Computed values

MnTa2S6 (P-1, triclinic); r²SCAN+rVV10; electron mass within layers 0.97 m_e; electron density of states mass 2.0 m_e; effective density of conduction states at 300 K 7.3e+19 per cm³; distance to the next conduction band of its spin 0.08 eV; hole mass 2.0 m_e; hole mass within layers 1.4 m_e
RuHBr4 (C2/c, monoclinic); r²SCAN+rVV10; electron mass within layers 18 m_e; electron density of states mass 11 m_e; effective density of conduction states at 300 K 8.8e+20 per cm³; distance to the next conduction band of its spin 0.00 eV; hole mass 6.3 m_e; hole mass within layers 4.3 m_e
CrPSe2S2 (C2/m, monoclinic); r²SCAN+rVV10; electron mass within layers 0.60 m_e; electron density of states mass 1.2 m_e; effective density of conduction states at 300 K 3.5e+19 per cm³; distance to the next conduction band of its spin 0.30 eV; hole mass 3.1 m_e; hole mass within layers 2.1 m_e